## La5In2 [Ibam]
r2SCAN results
per-atom electron population of the occupied La(5d) states: 2.2
La 5d-band center vs. E_F (occupied states): -1.08 eV
per-atom electron population of the occupied La(4f) states: 0.1
La 4f-band center vs. E_F (occupied states): -0.75 eV
per-atom electron population of the occupied In(5s) states: 1.2
In 5s-band center vs. E_F (occupied states): -5.31 eV

## Ti4ZnSn [Pmmn]
r2SCAN results
per-atom electron population of the occupied Sn(5p) states: 3.3
Sn 5p-band center vs. E_F (occupied states): -3.19 eV

## Ti2TaRh3 [P4/mmm]
r2SCAN results
per-atom electron population of the occupied Ti(3d) states: 2.7
Ti 3d-band center vs. E_F (occupied states): -2.73 eV
per-atom electron population of the occupied Ta(5d) states: 3.9
Ta 5d-band center vs. E_F (occupied states): -2.67 eV
per-atom electron population of the occupied Rh(4d) states: 8.3
Rh 4d-band center vs. E_F (occupied states): -3.47 eV

## rhombohedral Zr3Ru4Al [R-3m]
r2SCAN results
per-atom electron population of the occupied Zr(4d) states: 2.9
Zr 4d-band center vs. E_F (occupied states): -2.65 eV
per-atom electron population of the occupied Ru(4d) states: 7.4
Ru 4d-band center vs. E_F (occupied states): -2.30 eV
per-atom electron population of the occupied Al(3p) states: 2.1
Al 3p-band center vs. E_F (occupied states): -3.22 eV

## La3Ag3Sb4 [I-43d]
r2SCAN+rVV10 results
per-atom electron population of the occupied Sb(5s) states: 1.6
band center ε_5s − E_VBM of occupied Sb states: -8.99 eV
per-atom electron population of the occupied Sb(5p) states: 3.8
band center ε_5p − E_VBM of occupied Sb states: -2.06 eV

## monoclinic MnFeTe4 [P2/m]
r2SCAN+rVV10 results
per-atom electron population of the occupied Te(5p) states: 4.4
Te 5p-band center vs. E_F (occupied states): -3.08 eV

## hexagonal Hf15Zr [P-6m2]
r2SCAN results
per-atom electron population of the occupied Hf(5d) states: 3.0
Hf 5d-band center vs. E_F (occupied states): -1.78 eV
per-atom electron population of the occupied Zr(4d) states: 3.1
Zr 4d-band center vs. E_F (occupied states): -1.73 eV

## orthorhombic CsHgF5 [Imma]
r2SCAN results
per-atom electron population of the occupied Cs(5p) states: 6.0
Cs 5p-band center vs. E_F (occupied states): -5.42 eV
per-atom electron population of the occupied Hg(5d) states: 9.1
Hg 5d-band center vs. E_F (occupied states): -6.86 eV
per-atom electron population of the occupied F(2p) states: 5.6
F 2p-band center vs. E_F (occupied states): -2.93 eV

## tetragonal Sc3Rh5B2 [P4/mbm]
r2SCAN results
per-atom electron population of the occupied Sc(3d) states: 1.8
Sc 3d-band center vs. E_F (occupied states): -2.44 eV
per-atom electron population of the occupied Rh(4d) states: 8.3
Rh 4d-band center vs. E_F (occupied states): -3.06 eV
per-atom electron population of the occupied B(2p) states: 2.5
B 2p-band center vs. E_F (occupied states): -4.38 eV

## orthorhombic In2SnS4 [Pnma]
r2SCAN results
per-atom electron population of the occupied In(5s) states: 0.9
band center ε_5s − E_VBM of occupied In states: -6.66 eV
per-atom electron population of the occupied In(5p) states: 1.5
per-atom electron population of the occupied Sn(5s) states: 1.8
band center ε_5s − E_VBM of occupied Sn states: -5.33 eV
per-atom electron population of the occupied Sn(5p) states: 1.6

## CH5N7O3 [C2/c]
r2SCAN+rVV10 results
per-atom electron population of the occupied N(2p) states: 3.1
band center ε_2p − E_VBM of occupied N states: -5.36 eV

## Pb2P2O7 [P-1]
r2SCAN results
per-atom electron population of the occupied Pb(6s) states: 1.9
band center ε_6s − E_VBM of occupied Pb states: -4.83 eV
per-atom electron population of the occupied Pb(6p) states: 0.8
band center ε_6p − E_VBM of occupied Pb states: -3.65 eV
per-atom electron population of the occupied P(3p) states: 1.1
band center ε_3p − E_VBM of occupied P states: -5.33 eV

## tetragonal BaSrMg2 [P4/mmm]
r2SCAN results
per-atom electron population of the occupied Ba(5p) states: 6.0
Ba 5p-band center vs. E_F (occupied states): -14.22 eV

## monoclinic Zn2TiF8 [C2/m]
r2SCAN results
per-atom electron population of the occupied Zn(3d) states: 10
band center ε_3d − E_VBM of occupied Zn states: -2.82 eV
per-atom electron population of the occupied Ti(3d) states: 1.7
band center ε_3d − E_VBM of occupied Ti states: -3.81 eV
per-atom electron population of the occupied F(2p) states: 5.6
band center ε_2p − E_VBM of occupied F states: -2.55 eV

## Hf3Ni20B6 [Fm-3m]
r2SCAN results
per-atom electron population of the occupied Hf(5d) states: 3.1
Hf 5d-band center vs. E_F (occupied states): -3.37 eV
per-atom electron population of the occupied Ni(3d) states: 8.8
Ni 3d-band center vs. E_F (occupied states): -2.29 eV
per-atom electron population of the occupied B(2p) states: 2.8
B 2p-band center vs. E_F (occupied states): -4.71 eV

## monoclinic C4H5DyN2O7S [P21/c]
r2SCAN+rVV10 results
per-atom electron population of the occupied Dy(5d) states: 1.2
band center ε_5d − E_VBM of occupied Dy states: -4.50 eV
per-atom electron population of the occupied C(2p) states: 2.4
band center ε_2p − E_VBM of occupied C states: -5.52 eV
per-atom electron population of the occupied O(2p) states: 4.8
band center ε_2p − E_VBM of occupied O states: -3.74 eV

## Cd3(TeO3)2Cl2 [C2/m]
r2SCAN+rVV10 results
per-atom electron population of the occupied Cl(3p) states: 5.7
band center ε_3p − E_VBM of occupied Cl states: -1.81 eV
per-atom electron population of the occupied O(2p) states: 5.1
band center ε_2p − E_VBM of occupied O states: -2.57 eV

## orthorhombic Ta2Cr4Si5 [Ibam]
r2SCAN results
per-atom electron population of the occupied Ta(5d) states: 4.2
Ta 5d-band center vs. E_F (occupied states): -3.16 eV
per-atom electron population of the occupied Cr(3d) states: 5.4
Cr 3d-band center vs. E_F (occupied states): -2.37 eV
per-atom electron population of the occupied Si(3p) states: 2.8
Si 3p-band center vs. E_F (occupied states): -4.56 eV

## Ta2Nb4Mo [P-1]
r2SCAN results
per-atom electron population of the occupied Ta(5d) states: 3.9
Ta 5d-band center vs. E_F (occupied states): -1.79 eV
per-atom electron population of the occupied Nb(4d) states: 4.3
Nb 4d-band center vs. E_F (occupied states): -1.73 eV
per-atom electron population of the occupied Mo(4d) states: 5.3
Mo 4d-band center vs. E_F (occupied states): -1.98 eV

## monoclinic LaAg2In3 [C2/m]
r2SCAN results
per-atom electron population of the occupied La(5d) states: 2.2
La 5d-band center vs. E_F (occupied states): -2.12 eV
per-atom electron population of the occupied La(4f) states: 0.1
La 4f-band center vs. E_F (occupied states): -1.45 eV
per-atom electron population of the occupied Ag(4d) states: 9.7
Ag 4d-band center vs. E_F (occupied states): -5.17 eV

## Y2MgIrO6 [R3]
r2SCAN results
per-atom electron population of the occupied Y(4d) states: 1.2
band center ε_4d − E_VBM of occupied Y states: -4.40 eV
per-atom electron population of the occupied Ir(5d) states: 6.7
band center ε_5d − E_VBM of occupied Ir states: -3.52 eV
per-atom electron population of the occupied O(2p) states: 5.0
band center ε_2p − E_VBM of occupied O states: -3.93 eV

## hexagonal TaVGe [P-62m]
r2SCAN results
per-atom electron population of the occupied Ta(5d) states: 4.1
Ta 5d-band center vs. E_F (occupied states): -2.68 eV
per-atom electron population of the occupied V(3d) states: 4.0
V 3d-band center vs. E_F (occupied states): -1.88 eV
per-atom electron population of the occupied Ge(4s) states: 1.3
Ge 4s-band center vs. E_F (occupied states): -10.07 eV

## monoclinic La6CSe3S2 [C2/m]
r2SCAN+rVV10 results
per-atom electron population of the occupied La(5d) states: 2.0
per-atom electron population of the occupied La(4f) states: 0.2
La 4f-band center vs. E_F (occupied states): -2.42 eV
per-atom electron population of the occupied C(2p) states: 3.1
C 2p-band center vs. E_F (occupied states): -1.72 eV
per-atom electron population of the occupied Se(4p) states: 4.5

## rhombohedral Mn2Ti3Sb(PO4)6 [R3]
r2SCAN+U results
per-atom electron population of the occupied Sb(5p) states: 1.3
band center ε_5p − E_VBM of occupied Sb states: -6.39 eV
per-atom electron population of the occupied P(3p) states: 1.0
band center ε_3p − E_VBM of occupied P states: -7.27 eV
per-atom electron population of the occupied O(2p) states: 5.0
band center ε_2p − E_VBM of occupied O states: -5.06 eV

## C20H14F4I2N4O2 [P-1]
r2SCAN+rVV10 results
per-atom electron population of the occupied C(2p) states: 2.6
band center ε_2p − E_VBM of occupied C states: -5.29 eV
per-atom electron population of the occupied H(1s) states: 0.7
band center ε_1s − E_VBM of occupied H states: -5.98 eV
per-atom electron population of the occupied O(2p) states: 4.7
band center ε_2p − E_VBM of occupied O states: -3.14 eV

## Na2PbZnF8 [Cmmm]
r2SCAN results
per-atom electron population of the occupied F(2p) states: 5.7
band center ε_2p − E_VBM of occupied F states: -2.38 eV

## triclinic C4H8N4O2 [P-1]
r2SCAN+rVV10 results
per-atom electron population of the occupied C(2p) states: 2.3
band center ε_2p − E_VBM of occupied C states: -6.03 eV
per-atom electron population of the occupied H(1s) states: 0.5
band center ε_1s − E_VBM of occupied H states: -7.58 eV
per-atom electron population of the occupied O(2p) states: 4.9
band center ε_2p − E_VBM of occupied O states: -4.10 eV

## 6H-B phase of Ba3NiSb2O9
r2SCAN+U results
per-atom electron population of the occupied Sb(5p) states: 1.1
band center ε_5p − E_VBM of occupied Sb states: -4.90 eV
per-atom electron population of the occupied O(2p) states: 5.2
band center ε_2p − E_VBM of occupied O states: -2.28 eV

## CdNi(TeO3)2 [P1]
r2SCAN+U results
per-atom electron population of the occupied Te(5p) states: 1.9
band center ε_5p − E_VBM of occupied Te states: -4.68 eV
per-atom electron population of the occupied O(2p) states: 5.1
band center ε_2p − E_VBM of occupied O states: -3.24 eV

## tetragonal Ga4GeSb2Se [I-42m]
r2SCAN+rVV10 results
per-atom electron population of the occupied Ga(4s) states: 1.1
band center ε_4s − E_VBM of occupied Ga states: -6.78 eV
per-atom electron population of the occupied Ga(4p) states: 1.9
per-atom electron population of the occupied Ge(4s) states: 1.2
band center ε_4s − E_VBM of occupied Ge states: -8.66 eV
per-atom electron population of the occupied Ge(4p) states: 2.9

## tetragonal LaYGa4 [I-4m2]
r2SCAN results
per-atom electron population of the occupied La(5d) states: 2.1
La 5d-band center vs. E_F (occupied states): -1.90 eV
per-atom electron population of the occupied La(4f) states: 0.1
La 4f-band center vs. E_F (occupied states): -1.46 eV
per-atom electron population of the occupied Y(4d) states: 1.9
Y 4d-band center vs. E_F (occupied states): -1.74 eV

## LiMgInF6 [P42nm]
r2SCAN results
per-atom electron population of the occupied In(5s) states: 0.4
band center ε_5s − E_VBM of occupied In states: -4.04 eV
per-atom electron population of the occupied In(5p) states: 0.5
band center ε_5p − E_VBM of occupied In states: -2.42 eV
per-atom electron population of the occupied F(2p) states: 5.7
band center ε_2p − E_VBM of occupied F states: -1.35 eV